Calculations on skutterudite Pt<sub>4</sub>SrGe<sub>12</sub> with r²SCAN yield a formation energy relative to the convex hull of 21 meV atom⁻¹, an atomization energy per atom of 4.53 eV per atom, a density of states at the Fermi level of 0.49 per eV per atom, an unrenormalised electronic heat capacity coefficient of 19.4 mJ/(mol K²), a density of 8.83 g/cm^3 and a ΔE<sub>f</sub> with SOC of -0.347 eV per atom. As measured, it has a Sommerfeld coefficient of 41 mJ/(mol K²) (filled skutterudite, specific heat).